According to PBE linear response, mean field, Li2ReO3 (P4/mmm) (transition: Néel) has a mean-field Néel temperature by linear response of 1267 K.